Task: estimate the DFT (PBEsol) result for MoFe2ScN (space group P4/mmm) (remark: not the ground state).
Answer: total magnetic moment 3.77 μB/formula unit

Q: What does r2SCAN meta-GGA give for RbHf2Sb3O12 (space group R-3c)?
A: The total magnetic moment is 0.00 μB/formula unit.